First-principles data

CuInSiS4 in I-4 (temperature: 300) was studied in Boltzmann equation in r2SCAN, where its r2SCAN BTE lattice thermal conductivity at 300 K, averaged over x, y and z equals 7.72 W/m-K, its r2SCAN BTE phonon thermal conductivity κph in the direction of poorest heat conduction at 300 K equals 6.80 W/m-K, its κph anisotropy ratio (max/min, 300 K, r2SCAN-BTE) equals 1.40 and its mean relative phonon linewidth at 300 K (r2SCAN) equals 2.9 %.
CdIn2GeN4 in Pmn21, orthorhombic (temperature: 300) was studied in Boltzmann equation in r2SCAN, where its r2SCAN BTE lattice thermal conductivity at 300 K, averaged over x, y and z equals 30.30 W/m-K, its r2SCAN BTE phonon thermal conductivity κph in the direction of poorest heat conduction at 300 K equals 27.93 W/m-K, its κph anisotropy ratio (max/min, 300 K, r2SCAN-BTE) equals 1.14, its mean ratio of phonon line width to phonon frequency at 300 K (DFT-BTE, r2SCAN) equals 0.54 % and its Wigner coherence term as a fraction of the total lattice thermal conductivity at 300 K (r2SCAN, Boltzmann transport) equals 0.42 %.
ZnTe in F-43m, cubic (temperature: 300, grain: 20) was studied in Boltzmann equation in r2SCAN, where its r2SCAN BTE lattice thermal conductivity at 300 K, averaged over x, y and z equals 19.11 W/m-K, its r2SCAN BTE phonon thermal conductivity κph in the direction of poorest heat conduction at 300 K equals 19.11 W/m-K, its κph anisotropy ratio (max/min, 300 K, r2SCAN-BTE) equals 1.00, its mean ratio of phonon line width to phonon frequency at 300 K (DFT-BTE, r2SCAN) equals 1.01 %, its Wigner coherence term as a fraction of the total lattice thermal conductivity at 300 K (r2SCAN, Boltzmann transport) equals 0.66 % and its direction-averaged κL (r2SCAN, 300 K, 20 nm grains) equals 3.07 W/m-K. In experiments on it, the thermal conductivity is 0.18 W/(cm K) (cubic, 300 K).
Within Boltzmann equation in r2SCAN, ScCrO3 in R3c, rhombohedral (temperature: 300) (remark: without scattering by spins) is found to have a r2SCAN BTE lattice thermal conductivity at 300 K, averaged over x, y and z of 21.42 W/m-K, a minimum over directions of the r2SCAN lattice thermal conductivity (LTC) at 300 K of 20.81 W/m-K and a ratio of the largest to the smallest principal lattice thermal conductivity at 300 K calculated with r2SCAN of 1.09.
MoSeS in P-3m1, trigonal (temperature: 300) was studied in Boltzmann equation in r2SCAN+rVV10, where its r2SCAN BTE lattice thermal conductivity at 300 K, averaged over x, y and z equals 45.98 W/m-K, its r2SCAN BTE phonon thermal conductivity κph in the direction of poorest heat conduction at 300 K equals 1.11 W/m-K, its maximum-to-minimum directional phonon thermal conductivity ratio at 300 K from vdW-corrected r²SCAN equals 61.7, its average frequency-normalised phonon broadening at 300 K from r2SCAN including dispersion interactions equals 0.2 % and its Wigner coherence term as a fraction of the total lattice thermal conductivity at 300 K (r2SCAN, Boltzmann transport) equals 0.18 %.
Within Boltzmann equation in r2SCAN, ordered ZnSe0.25S0.75 in I-42m, tetragonal (temperature: 300) is found to have a r2SCAN BTE lattice thermal conductivity at 300 K, averaged over x, y and z of 22.57 W/m-K, a r2SCAN BTE phonon thermal conductivity κph in the direction of poorest heat conduction at 300 K of 22.09 W/m-K, a κph anisotropy ratio (max/min, 300 K, r2SCAN-BTE) of 1.07, a mean ratio of phonon line width to phonon frequency at 300 K (DFT-BTE, r2SCAN) of 1.51 % and a Wigner coherence term as a fraction of the total lattice thermal conductivity at 300 K (r2SCAN, Boltzmann transport) of 0.72 %.
Within Boltzmann equation in r2SCAN+rVV10, GaSi2Se in P-3m1, trigonal (temperature: 300) is found to have a r2SCAN BTE lattice thermal conductivity at 300 K, averaged over x, y and z of 21.05 W/m-K, a r2SCAN BTE phonon thermal conductivity κph in the direction of poorest heat conduction at 300 K of 0.96 W/m-K, a maximum-to-minimum directional phonon thermal conductivity ratio at 300 K from vdW-corrected r²SCAN of 32.5 and a Wigner coherence term as a fraction of the total lattice thermal conductivity at 300 K (r2SCAN, Boltzmann transport) of 0.64 %.
PbCeTeO6 in P212121, orthorhombic (temperature: 300) was studied in Boltzmann equation in r2SCAN, where its r2SCAN BTE lattice thermal conductivity at 300 K, averaged over x, y and z equals 1.95 W/m-K, its r2SCAN BTE phonon thermal conductivity κph in the direction of poorest heat conduction at 300 K equals 1.67 W/m-K, its κph anisotropy ratio (max/min, 300 K, r2SCAN-BTE) equals 1.28, its mean ratio of phonon line width to phonon frequency at 300 K (DFT-BTE, r2SCAN) equals 2.42 % and its Wigner coherence term as a fraction of the total lattice thermal conductivity at 300 K (r2SCAN, Boltzmann transport) equals 18.91 %.
Ag2MgSiTe4 in I-4 (temperature: 300) was studied in Boltzmann equation in r2SCAN, where its r2SCAN BTE lattice thermal conductivity at 300 K, averaged over x, y and z equals 0.99 W/m-K, its r2SCAN BTE phonon thermal conductivity κph in the direction of poorest heat conduction at 300 K equals 0.98 W/m-K, its κph anisotropy ratio (max/min, 300 K, r2SCAN-BTE) equals 1.02, its mean relative phonon linewidth at 300 K (r2SCAN) equals 4.1 % and its Wigner coherence term as a fraction of the total lattice thermal conductivity at 300 K (r2SCAN, Boltzmann transport) equals 8.65 %.